DFT (r2SCAN) run on AsSb2Te (space group R-3m, rhombohedral) finished: magnetic moment = 0.00 μB per formula unit
DFT (PBE) run on CsRaBi (space group P4/nmm) finished: total spin moment per formula unit = 0.00 μB
r2SCAN+U run on Mo7O43P12 (space group Amm2, orthorhombic) (remark: the magnetic order is undecided) finished: magnetic moment = 14.00 μB/formula unit
hybrid DFT (HSE06) run on LiFeF4 (space group I-4) (remark: other calculations of this phase find no net moment) finished: net moment = 5.00 μB/formula unit
DFT (PBE) run on As4BaCu9Fe (space group C2/m, monoclinic) (remark: another spin order may be lower) finished: net moment = 2.87 μB/formula unit
r2SCAN+U run on IMnNiO6 (space group C2/c, monoclinic) finished: total magnetic moment per formula unit = 6.00 μB
r2SCAN+rVV10 run on scheelite-type BiMo2NaO8 (space group I-4, tetragonal) finished: net magnetic moment = 0.00 μB/formula unit
r2SCAN+U run on Fe3O24P6TiV2 (space group P1, triclinic) finished: magnetic moment per formula unit = 0.00 μB
r2SCAN+rVV10 run on CrRb2S4Zn (space group Fddd, orthorhombic) finished: net magnetic moment per f.u. = 0.00 μB
DFT (r2SCAN) run on Pd2PrY (space group Pmmn, orthorhombic) (remark: 4f moments left out) finished: magnetic moment = 0.00 μB/formula unit
hybrid DFT (HSE06) run on AgBr6CsRu (space group P312, trigonal) (remark: another spin order may be lower) finished: net magnetic moment = 2.00 μB per formula unit
DFT (r2SCAN) run on CaO6Y2Zr (space group Ibca, orthorhombic) finished: magnetic moment per formula unit = 0.00 μB
DFT (r2SCAN) run on F6NbSc (space group Fm-3m, cubic) finished: magnetic moment = 0.00 μB per formula unit
r2SCAN+rVV10 run on spinel CdCr2S4 finished: net magnetic moment = 6.00 μB per formula unit
DFT (r2SCAN) run on AgGdIn (space group P-62m, hexagonal) finished: magnetic moment = 7.4 μB/formula unit
vdW-DF-cx run on NbFe6Ge6 (space group P6/mmm) (remark: other calculations of this phase find no net moment) finished: net moment per formula unit = 7.98 μB
r2SCAN+U+rVV10 run on AgCl6Fe (space group R3, rhombohedral) finished: magnetic moment = 0.00 μB per formula unit
hybrid DFT (HSE06) run on AcGaO3 (space group Pm-3m, cubic) finished: total magnetic moment per formula unit = 0.00 μB
DFT (r2SCAN) run on Co7Ge (space group C2/m, monoclinic) finished: total spin moment per formula unit = 12.84 μB
DFT (r2SCAN) run on CuLi2Zn3 (space group P-3m1, trigonal) finished: magnetic moment = 0.00 μB/formula unit
PBE+U run on Ni3O8PbTe (space group Fdd2, orthorhombic) finished: net magnetic moment = 0.00 μB per formula unit
DFT (r2SCAN) run on F2Zn (space group Pbcn, orthorhombic) finished: net magnetic moment per f.u. = 0.00 μB
DFT (r2SCAN) run on Ag7F32GdO8TiV7 (space group P1, triclinic) (remark: the magnetic order is undecided) finished: total magnetic moment = 7.75 μB/formula unit
HSE06+D3 run on Ag2AlGaSe4 (space group I-4, tetragonal) finished: total magnetic moment = 0.00 μB/formula unit